{"compound": "amorphous Al72B28 oxynitride with 36% N", "method": "r2SCAN+rVV10", "remark": "a learned potential made the glass", "vibrational entropy (300 K) [k_B per atom]": 1.42, "zero-point vibrational energy [meV atom⁻¹]": 104}
{"compound": "amorphous Ti73Bi27 oxide", "method": "r2SCAN+rVV10", "remark": "a learned potential made the glass", "vibrational entropy (300 K) [k_B per atom]": 2.43, "zero-point vibrational energy [meV atom⁻¹]": 68.2}